- LaThN2Br (I4mm): r2SCAN+rVV10 unit cell volume (10 atoms) 223.3 Å³
- CdI2-type iron(II) bromide: rev-vdW-DF2 unit cell volume (3 atoms) 72.64 Å³
- SrCa$_{2}$BN$_{3}$ (P4/mmm): r2SCAN unit cell volume 110.7 Å³, number of formula units Z 1
- praseodymium arsenide (Fm$\bar{3}$m): r2SCAN+rVV10 unit cell volume 223.4 Å³, number of formula units Z 4
- TaFe$_{3}$ (Fm$\bar{3}$m): r2SCAN unit cell volume 207.0 Å³, number of atoms in the cell 16
- HgIBr (Cmc21): HSE06+D3 unit cell volume 416.9 Å³, number of formula units Z 4, volume per atom 34.74 Å³
- tantalum monosulfide (P6$_{3}$/mmc): LDA unit cell volume 58.70 Å³, number of atoms in the cell 4
- HfNbAg (P4/nmm): GAM unit cell volume (Z = 2) 117.3 Å³